With r2SCAN+U, we obtain for AmCu₆O₈Cl (space group Fm3̄m, No. 225) a plasma energy of 0.60 eV, a root-mean-square Fermi velocity of 1.21 ×10⁵ m/s, a ρ0λ product of 221 ×10⁻¹⁶ Ω m² and a spin polarisation of the current of 100 %.